{"formula": "HfV4Mo", "sg": "F-43m", "xc": "r2SCAN", "imaginary part of the interband dielectric function at 0.5 eV": 60, "imaginary part of the interband dielectric function at 0.75 eV": 58, "imaginary part of the interband dielectric function at 1 eV": 43, "imaginary part of the interband dielectric function at 1.25 eV": 38, "imaginary part of the interband dielectric function at 1.5 eV": 43, "imaginary part of the interband dielectric function at 2 eV": 43}
{"formula": "Sc4Al3", "sg": "P6/mmm", "xc": "r2SCAN", "imaginary part of the interband dielectric function at 0.5 eV": 29, "imaginary part of the interband dielectric function at 0.75 eV": 31, "imaginary part of the interband dielectric function at 1 eV": 38, "imaginary part of the interband dielectric function at 1.25 eV": 25, "imaginary part of the interband dielectric function at 1.5 eV": 22, "imaginary part of the interband dielectric function at 2 eV": 21}
{"formula": "Ca2LaAu3", "sg": "Cmmm", "xc": "r2SCAN", "imaginary part of the interband dielectric function at 3 eV": 5.4, "imaginary part of the interband dielectric function at 5 eV": 6.2}
{"formula": "Ba5Te4I", "sg": "Immm", "xc": "r2SCAN+rVV10", "imaginary part of the interband dielectric function at 0.5 eV": 0.71, "imaginary part of the interband dielectric function at 0.75 eV": 0.24, "imaginary part of the interband dielectric function at 1 eV": 0.11, "imaginary part of the interband dielectric function at 1.25 eV": 0.06, "imaginary part of the interband dielectric function at 1.5 eV": 0.05, "imaginary part of the interband dielectric function at 2 eV": 0.06}
{"formula": "AcMg2Au", "sg": "Cmcm", "xc": "r2SCAN", "imaginary part of the interband dielectric function at 3 eV": 9.3, "imaginary part of the interband dielectric function at 5 eV": 3.2}
{"formula": "Ag5Au6Ge", "sg": "Immm", "xc": "r2SCAN", "imaginary part of the interband dielectric function at 0.5 eV": 139, "imaginary part of the interband dielectric function at 0.75 eV": 81, "imaginary part of the interband dielectric function at 1 eV": 41, "imaginary part of the interband dielectric function at 1.25 eV": 25, "imaginary part of the interband dielectric function at 1.5 eV": 16, "imaginary part of the interband dielectric function at 2 eV": 9.1}
{"formula": "BaZn4Ga2", "sg": "Cmmm", "xc": "r2SCAN", "imaginary part of the interband dielectric function at 3 eV": 13, "imaginary part of the interband dielectric function at 5 eV": 4.1}
{"formula": "SrPt2Ge2", "sg": "P4/nmm", "xc": "r2SCAN", "imaginary part of the interband dielectric function at 0.5 eV": 42, "imaginary part of the interband dielectric function at 0.75 eV": 46, "imaginary part of the interband dielectric function at 1 eV": 46, "imaginary part of the interband dielectric function at 1.25 eV": 24, "imaginary part of the interband dielectric function at 1.5 eV": 24, "imaginary part of the interband dielectric function at 2 eV": 12}